crystal, space group, functional, result
Na₂InCrO₄, P2/m, r2SCAN+U, "electrons per atom (filled shells, In 5s) 0.6; band centre from the valence band top (filled shells, In 5s) -5.08 eV; electrons per atom (filled shells, In 5p) 0.7; band centre from the valence band top (filled shells, In 5p) -3.58 eV; electrons per atom (filled shells, Cr 3d) 4.1; band centre from the valence band top (filled shells, Cr 3d) -1.75 eV"
Ag₂PdBr₈, C2/m, r2SCAN+rVV10, "electrons per atom (filled shells, Ag 4d) 9.8; band centre from the valence band top (filled shells, Ag 4d) -2.74 eV; electrons per atom (filled shells, Pd 4d) 8.5; band centre from the valence band top (filled shells, Pd 4d) -4.01 eV; electrons per atom (filled shells, Br 4p) 5.2; band centre from the valence band top (filled shells, Br 4p) -2.21 eV"
La₂Rh₆As₃, P6̄2m, r2SCAN, "electrons per atom (filled shells, La 5d) 2.1; band centre from the Fermi level (filled shells, La 5d) -3.07 eV; electrons per atom (filled shells, La 4f) 0.2; band centre from the Fermi level (filled shells, La 4f) -1.99 eV; electrons per atom (filled shells, Rh 4d) 8.3; band centre from the Fermi level (filled shells, Rh 4d) -2.55 eV"
Na₂PbGeBr₆, R3, r2SCAN+rVV10, "electrons per atom (filled shells, Br 4p) 5.5; band centre from the valence band top (filled shells, Br 4p) -2.32 eV"
CsPu₂F₈, C2/m, r2SCAN+U, "electrons per atom (filled shells, Cs 5p) 5.9; band centre from the Fermi level (filled shells, Cs 5p) -7.28 eV; electrons per atom (filled shells, Pu 6d) 1.0; band centre from the Fermi level (filled shells, Pu 6d) -6.01 eV; electrons per atom (filled shells, Pu 5f) 4.8; band centre from the Fermi level (filled shells, Pu 5f) -2.25 eV"
Y₆ON₅, C2/m, r2SCAN, "electrons per atom (filled shells, Y 4d) 1.5; band centre from the Fermi level (filled shells, Y 4d) -3.69 eV; electrons per atom (filled shells, O 2p) 4.9; band centre from the Fermi level (filled shells, O 2p) -5.71 eV; electrons per atom (filled shells, N 2p) 4.2; band centre from the Fermi level (filled shells, N 2p) -3.50 eV"
BaSrMnTe₃, Cmcm, r2SCAN+rVV10, "electrons per atom (filled shells, Te 5p) 5.2; band centre from the valence band top (filled shells, Te 5p) -1.51 eV"
CoGaTeO₆, C2/c, r2SCAN+U, "electrons per atom (filled shells, Co 3d) 6.7; band centre from the valence band top (filled shells, Co 3d) -4.84 eV; electrons per atom (filled shells, Ga 4s) 0.5; band centre from the valence band top (filled shells, Ga 4s) -5.94 eV; electrons per atom (filled shells, Ga 4p) 0.7; band centre from the valence band top (filled shells, Ga 4p) -3.92 eV"
SrNi₄C, P6/mmm, r2SCAN, "electrons per atom (filled shells, Ni 3d) 8.8; band centre from the Fermi level (filled shells, Ni 3d) -1.98 eV; electrons per atom (filled shells, C 2p) 3.6; band centre from the Fermi level (filled shells, C 2p) -5.39 eV"
LaIrPt, Imma, r2SCAN, "electrons per atom (filled shells, La 5d) 2.2; band centre from the Fermi level (filled shells, La 5d) -3.26 eV; electrons per atom (filled shells, La 4f) 0.3; band centre from the Fermi level (filled shells, La 4f) -2.31 eV; electrons per atom (filled shells, Ir 5d) 8.0; band centre from the Fermi level (filled shells, Ir 5d) -2.68 eV"
CeIrGe, Pnma, r2SCAN, "electrons per atom (filled shells, Ge 4s) 1.3; band centre from the Fermi level (filled shells, Ge 4s) -9.00 eV; electrons per atom (filled shells, Ge 4p) 2.7; band centre from the Fermi level (filled shells, Ge 4p) -3.21 eV"
Cs₃NaTc₂O₈, C2/m, r2SCAN, "electrons per atom (filled shells, Cs 5p) 5.9; band centre from the valence band top (filled shells, Cs 5p) -9.04 eV; electrons per atom (filled shells, Tc 4d) 4.5; band centre from the valence band top (filled shells, Tc 4d) -6.50 eV; electrons per atom (filled shells, O 2p) 4.9; band centre from the valence band top (filled shells, O 2p) -4.70 eV"
Na₃Np₄O₁₂, R3̄, r2SCAN+U, "electrons per atom (filled shells, Np 6d) 1.6; band centre from the valence band top (filled shells, Np 6d) -3.83 eV; electrons per atom (filled shells, Np 5f) 3.6; band centre from the valence band top (filled shells, Np 5f) -1.65 eV; electrons per atom (filled shells, O 2p) 4.6; band centre from the valence band top (filled shells, O 2p) -2.86 eV"
Sr6Sb2AsSe, P21/c, r2SCAN+rVV10, "electrons per atom (filled shells, Sb 5s) 1.8; band centre from the Fermi level (filled shells, Sb 5s) -9.12 eV; electrons per atom (filled shells, Sb 5p) 4.9; band centre from the Fermi level (filled shells, Sb 5p) -2.22 eV; electrons per atom (filled shells, As 4s) 1.8; band centre from the Fermi level (filled shells, As 4s) -10.39 eV"
RbNaPtF₆, P312, r2SCAN, "electrons per atom (filled shells, Rb 4p) 6.0; band centre from the valence band top (filled shells, Rb 4p) -8.03 eV; electrons per atom (filled shells, Pt 5d) 7.4; band centre from the valence band top (filled shells, Pt 5d) -3.00 eV; electrons per atom (filled shells, F 2p) 5.6; band centre from the valence band top (filled shells, F 2p) -3.21 eV"
NaSeO2Cl, P21/m, r2SCAN, "electrons per atom (filled shells, Se 4p) 2.1; band centre from the valence band top (filled shells, Se 4p) -5.01 eV; electrons per atom (filled shells, Cl 3p) 5.7; band centre from the valence band top (filled shells, Cl 3p) -0.50 eV; electrons per atom (filled shells, O 2p) 4.7; band centre from the valence band top (filled shells, O 2p) -3.04 eV"